Calculated properties

DFT (PBEsol) predicts that intermetallic BaCaZn2Al2 (P-3m1, no. 164) has a unit cell volume (6 atoms) of 146.1 Å³.
r2SCAN+U predicts that Cs3Li2UBr9 (P-3m1) has a unit cell volume of 528.4 Å³ and a number of atoms in the cell of 15.
DFT (r2SCAN) gives gallium tantalate (P21212, no. 18) a unit cell volume (12 atoms) of 128.9 Å³.
DFT (PBE) predicts that Cs2LiAlSb2 (Ibam) has a unit cell volume (24 atoms) of 862.8 Å³ and a volume per atom of 35.95 Å³.
DFT (PBEsol) predicts that Pb2TiSiO6 (Fm-3m, no. 225) has a unit cell volume of 441.7 Å³ and a number of atoms in the cell of 40.
PET-OMat-S (machine-learned potential) predicts that scandium monogermanide (Cmcm, no. 63) has a unit cell volume of 154.8 Å³ and a number of formula units Z of 4.
r2SCAN+rVV10 predicts that Pb3SeO4I2 (Amm2, no. 38) has a unit cell volume (20 atoms) of 432.1 Å³.
hybrid DFT (HSE06) predicts that lithium manganese tin arsenide (Li3Mn2SnAs) (P4mm, no. 99) has a unit cell volume (7 atoms) of 127.8 Å³.
LDA+U gives cadmium copper zinc oxide (Cd2CuZnO4) (P-42m, no. 111) a unit cell volume of 99.42 Å³, a number of atoms in the cell of 8 and a volume per atom of 12.43 Å³.
PET-OMAD-S (machine-learned potential) gives intermetallic Pt8Ag (P-31m, no. 162) a unit cell volume (9 atoms) of 136.1 Å³ and a volume per atom of 15.12 Å³.
Stillinger-Weber (force field) predicts that zinc-blende cadmium telluride (F-43m, no. 216) has a unit cell volume (Z = 4) of 275.4 Å³.
DFT (r2SCAN) gives CdAlSbSe (R3m, no. 160) a unit cell volume (hexagonal axes) of 348.7 Å³ and a number of atoms in the cell of 12.
DFT (PBEsol) gives lanthanum oxybromide (P4/nmm, no. 129) a unit cell volume (6 atoms) of 124.3 Å³.
DFT (r2SCAN) predicts that niobium arsenide (P63/mmc, no. 194) has a unit cell volume (Z = 4) of 142.9 Å³.
DFT (r2SCAN) predicts that rhodium copper boride (Rh3CuB2) (C2/m, no. 12) has a unit cell volume (Z = 4) of 262.8 Å³.
DFT (r2SCAN) gives nickel vanadium germanide (Ni4V2Ge5) (Ibam, no. 72) a unit cell volume (Z = 4) of 599.2 Å³.